Q: What does r2SCAN+rVV10 give for non-crystalline 47.1Ta2O5-52.9TiO2 (mol%) (remark: a learned potential made the glass)?
A: The density is 6.571 g/cm³, the Young's modulus is 98.317 GPa, the mean coordination of the cations is 5.674, the mean bond length is 1.956 Å and the formation energy is -3.100 eV/atom.

Q: What does r2SCAN+rVV10 give for non-crystalline Ge46S49Te5 (remark: a learned potential made the glass)?
A: The density is 3.67 g/cm³.

Q: What does r2SCAN+rVV10 give for tetragonal Ag2MgSnTe4 (space group I-42m, #121)?
A: The density is 5.46 g/cm³, the energy above competing phases is 42 meV/atom and the cohesive energy is 3.04 eV/atom.

Task: estimate the r²SCAN result for cubic Co6Y12Zn (space group Im-3, #204).
Answer: density 5.42 g/cm³